First-principles data

DFT (r2SCAN) gives MoFe₂B₄ (Immm, orthorhombic) a depth of absorption at 30.4 nm by TDDFT of 14.8 nm, a depth of absorption at 58.4 nm by TDDFT of 6.0 nm, a reflectance at 30.4 nm by TDDFT of 1.27 % and a reflectance at 58.4 nm by TDDFT of 38.5 %.